Compound	Symmetry	Method	Theoretical band gap Eg [eV]
Ca₂Sn₃O₈	C2/m	HSE06	4.32
indium formate	P6₃	HSE06	6.80
CdMg₂ZnS₄	P3m1	HSE06	3.03
Pd₆InSb	P4/mmm	HSE06	0.00